{"formula": "O as an interstitial at the interface of NiSi(212) on Si(001)", "case": "1.69×10¹⁴ per cm²", "xc": "r2SCAN meta-GGA", "remark": "another sort of site lies lower; the contact is strongly strained; an idealized interface; this method failed its lab check", "E(impurity at interface) − E(impurity in bulk Si) [eV]": -0.80, "segregation energy from bulk NiSi [eV]": -3.25, "energy to move the dopant from the silicon interior to the NiSi interior [eV]": 2.44}
{"formula": "S-for-Si substitution at the Al/Si interface, Al(001) on Si(001)", "case": "0.42×10¹⁴ per cm²", "xc": "r2SCAN meta-GGA", "remark": "the contact is strongly strained; the reference site may not be converged; an idealized interface; this method failed its lab check", "E(impurity at interface) − E(impurity in bulk Si) [eV]": -2.72}
{"formula": "interfacial nitrogen impurity on silicon lattice sites, Ti5Si3(10-11) on Si(001)", "case": "0.56×10¹⁴ per cm²", "xc": "r2SCAN meta-GGA", "remark": "another sort of site lies lower; the contact is strongly strained; an idealized interface; this method failed its lab check", "E(impurity at interface) − E(impurity in bulk Si) [eV]": -4.66, "segregation energy from bulk Ti5Si3 [eV]": -3.54}
{"formula": "TiSi(001)/Si(111) interface with interstitial H", "case": "1.95×10¹⁴ per cm²", "xc": "HSE06 hybrid DFT", "remark": "the contact is strongly strained; an idealized interface; the same calculation in r2SCAN failed its lab check", "E(impurity at interface) − E(impurity in bulk Si) [eV]": -1.48, "segregation energy from bulk TiSi [eV]": -0.01, "energy to move the dopant from the silicon interior to the TiSi interior [eV]": -1.47}